compound & symmetry & theory & remark & highest zone-center phonon [cm-1] \\
\hline
cubic Mn$_{3}$CdN & Pm$\bar{3}$m, no. 221 & GGA-PBEsol & not the ground state; without LO-TO splitting & 558 \\